With DFT-r2SCAN, we obtain for molybdenum(III) sulfide (Mo2S3) in P2_1/m a ΔE_hull of 63 meV/atom, a cohesive energy of 4.84 eV per atom, a total density of states (TDOS) at E_F of 0.33 per eV per atom, a Sommerfeld parameter γ from the bare DOS at E_F of 3.90 mJ/(mol K²) and a crystal density of 5.73 g/cc. As measured, it has a density of 5.91 g/cm³ (288 K).
Calculations on CaCuAuP in P4/nmm with DFT-r2SCAN yield a ΔE_hull of 71 meV/atom, a cohesive energy of 3.89 eV per atom, a total density of states (TDOS) at E_F of 0.35 per eV per atom, a Sommerfeld parameter γ from the bare DOS at E_F of 3.28 mJ/(mol K²), a crystal density of 7.34 g/cc and an energy of formation including the spin-orbit interaction of -0.696 eV per atom.
Calculations on CaNi2GeSi in I4mm with DFT-r2SCAN yield a ΔE_hull of 14 meV/atom, a cohesive energy of 4.59 eV per atom, a total density of states (TDOS) at E_F of 0.56 per eV per atom, a Sommerfeld parameter γ from the bare DOS at E_F of 6.65 mJ/(mol K²) and a crystal density of 5.45 g/cc.
Calculations on BaCdBi2 in I4/mmm with r2SCAN+rVV10 yield a ΔE_hull of 0.0 meV/atom, a cohesive energy of 2.83 eV per atom, a total density of states (TDOS) at E_F of 0.16 per eV per atom, a Sommerfeld parameter γ from the bare DOS at E_F of 1.48 mJ/(mol K²), a crystal density of 8.29 g/cc and an energy of formation including the spin-orbit interaction of -0.668 eV per atom. Measurements on it find a density of 8.27 g/cm³ (SrZnBi2 type, single crystal, X-ray density, X-ray diffraction).
Calculations on Pd5Cu4Au in P4/mmm with DFT-r2SCAN yield a ΔE_hull of 5 meV/atom, a cohesive energy of 4.07 eV per atom, a total density of states (TDOS) at E_F of 0.59 per eV per atom, a Sommerfeld parameter γ from the bare DOS at E_F of 13.8 mJ/(mol K²), a crystal density of 11.8 g/cc and an energy of formation including the spin-orbit interaction of -0.117 eV per atom.
With DFT-r2SCAN, we obtain for Mn2Rh3Zn in Cmmm a ΔE_hull of 5 meV/atom, a cohesive energy of 4.48 eV per atom, a total density of states (TDOS) at E_F of 0.61 per eV per atom, a Sommerfeld parameter γ from the bare DOS at E_F of 8.64 mJ/(mol K²) and a crystal density of 9.78 g/cc.
Calculations on Fe2TiSn in P4/mmm with DFT-r2SCAN yield a ΔE_hull of 106 meV/atom, a cohesive energy of 4.40 eV per atom, a total density of states (TDOS) at E_F of 0.54 per eV per atom, a Sommerfeld parameter γ from the bare DOS at E_F of 5.12 mJ/(mol K²), a crystal density of 7.52 g/cc and an energy of formation including the spin-orbit interaction of -0.078 eV per atom.
With DFT-r2SCAN, we obtain for ordered Hf0.25Ti0.75As0.5P0.5 in P3m1 a ΔE_hull of 5 meV/atom, a cohesive energy of 5.38 eV per atom, a total density of states (TDOS) at E_F of 0.35 per eV per atom, a Sommerfeld parameter γ from the bare DOS at E_F of 1.64 mJ/(mol K²), a crystal density of 6.57 g/cc and an energy of formation including the spin-orbit interaction of -1.261 eV per atom.
With DFT-r2SCAN, we obtain for Ti4AuC2P in P-6m2 a ΔE_hull of 77 meV/atom, a cohesive energy of 6.02 eV per atom, a total density of states (TDOS) at E_F of 0.65 per eV per atom, a Sommerfeld parameter γ from the bare DOS at E_F of 12.16 mJ/(mol K²), a crystal density of 6.95 g/cc and an energy of formation including the spin-orbit interaction of -0.930 eV per atom.
With DFT-r2SCAN, we obtain for ordered NbW0.75Mo0.25 in Pmmm a ΔE_hull of 22 meV/atom, a cohesive energy of 6.96 eV per atom, a total density of states (TDOS) at E_F of 0.58 per eV per atom, a Sommerfeld parameter γ from the bare DOS at E_F of 2.72 mJ/(mol K²), a crystal density of 12.61 g/cc and an energy of formation including the spin-orbit interaction of -0.047 eV per atom.
Calculations on CuAgIn in Ima2 with DFT-r2SCAN yield a ΔE_hull of 67 meV/atom, a cohesive energy of 3.04 eV per atom, a total density of states (TDOS) at E_F of 0.19 per eV per atom, a Sommerfeld parameter γ from the bare DOS at E_F of 1.38 mJ/(mol K²) and a crystal density of 9.22 g/cc.
Calculations on HfCo4Zn in F-43m with DFT-r2SCAN yield a ΔE_hull of 9 meV/atom, a cohesive energy of 4.63 eV per atom, a total density of states (TDOS) at E_F of 1.11 per eV per atom, a Sommerfeld parameter γ from the bare DOS at E_F of 15.72 mJ/(mol K²), a crystal density of 10.37 g/cc and an energy of formation including the spin-orbit interaction of -0.177 eV per atom.
With DFT-r2SCAN, we obtain for La2IrAgIn in P2_1/m a ΔE_hull of 49 meV/atom, a cohesive energy of 4.65 eV per atom, a total density of states (TDOS) at E_F of 0.66 per eV per atom, a Sommerfeld parameter γ from the bare DOS at E_F of 7.80 mJ/(mol K²), a crystal density of 8.71 g/cc and an energy of formation including the spin-orbit interaction of -0.592 eV per atom.
With DFT-r2SCAN, we obtain for Co5Al in Cmmm a ΔE_hull of 73 meV/atom, a cohesive energy of 4.64 eV per atom, a total density of states (TDOS) at E_F of 0.60 per eV per atom, a Sommerfeld parameter γ from the bare DOS at E_F of 8.46 mJ/(mol K²) and a crystal density of 7.92 g/cc.
With DFT-r2SCAN, we obtain for ScPd5Al4 in P4/mmm a ΔE_hull of 48 meV/atom, a cohesive energy of 4.78 eV per atom, a total density of states (TDOS) at E_F of 0.43 per eV per atom, a Sommerfeld parameter γ from the bare DOS at E_F of 10.1 mJ/(mol K²) and a crystal density of 7.64 g/cc.
With DFT-r2SCAN, we obtain for ordered VMnCoGe0.5Si0.5 in P-4m2 a ΔE_hull of 145 meV/atom, a cohesive energy of 4.50 eV per atom, a total density of states (TDOS) at E_F of 0.47 per eV per atom, a Sommerfeld parameter γ from the bare DOS at E_F of 4.48 mJ/(mol K²) and a crystal density of 7.81 g/cc.